DFT results

| Formula | Symmetry | Theory | Largest local d moment surviving at long times in the paramagnet [μ_B] | Highest instantaneous on-site magnetic moment of the d electrons [μ_B] |
|---|---|---|---|---|
| NiGaSn2O6 | R3 | PBEsol+DMFT | 1.925 | 1.951 |